Simulation summary

CaLaO(BO3) (Pnma) by r²SCAN => cell volume V 403.2 Å³, number of atoms in the cell 28
mercury sulfide HgS (C2) by rVV10 => cell volume V (12 atoms) 300.8 Å³
Pd5Te6 (C2/m) by r²SCAN => cell volume V 523.6 Å³, number of formula units Z 2
1T-Ta2CS2 by r²SCAN+D3 => cell volume V (Z = 1) 79.45 Å³
molybdenum telluride MoTe2 (P63mc) by rVV10 => cell volume V (Z = 4) 322.2 Å³
InAl3AsSb3 (R3m) by r²SCAN => cell volume V (hexagonal axes) 696.5 Å³, number of formula units Z 3
NiSbP (Cc) by r²SCAN => cell volume V (12 atoms) 226.9 Å³, volume per atom 18.91 Å³
copper zinc gallium sulfide CuZn2GaS4 (I-4) by HSE => cell volume V (Z = 2) 310.9 Å³
ZrPtSSe3 (Cm) by HSE06+D3 => cell volume V 280.3 Å³, number of formula units Z 2
intermetallic Mg3Pd (P63/mmc) by r²SCAN => cell volume V 155.2 Å³, number of formula units Z 2, volume per atom 19.40 Å³
YPS4 (I-4) by AM05 => cell volume V (Z = 2) 274.8 Å³, volume per atom 22.90 Å³
intermetallic Ir4PdAuZn6 (I4/mmm) by HSEsol => cell volume V (24 atoms) 326.4 Å³
zirconium selenide ZrSe2 (P21/m) by HSEsol => cell volume V 135.4 Å³, number of atoms in the cell 6
AgCuSn2 (P4/mmm) by DFT-LDA => cell volume V 75.81 Å³, number of formula units Z 1
Ba4Cu (I4/m) by r²SCAN => cell volume V (Z = 2) 494.4 Å³
GeSn2Zn3O6 (P4mm) by r²SCAN+rVV10 => cell volume V (Z = 1) 175.5 Å³
intermetallic V4Nb3 (I4/mmm) by HSE => cell volume V 212.4 Å³, number of atoms in the cell 14
zircon-type DyVO4 by PBE+D3 => cell volume V 320.2 Å³, number of atoms in the cell 24
Na5CoSeO2 (P4/mmm) by GGA-PBEsol => cell volume V (9 atoms) 172.2 Å³
LaZnGeI (P-3m1) by r²SCAN+D4 => cell volume V (Z = 2) 234.5 Å³
KNaPrNbO5 (P4/nmm) by r²SCAN => cell volume V 273.6 Å³, number of formula units Z 2
Cu2FeSnSe4 (I-42m) by GGA-PBEsol (remark: not the ground state) => cell volume V 355.7 Å³, number of atoms in the cell 16
MoRh (P-6m2) by GGA-PBEsol => cell volume V 28.62 Å³, number of formula units Z 1
HgMoSe2 (P-6m2) by r²SCAN+rVV10 => cell volume V (4 atoms) 88.92 Å³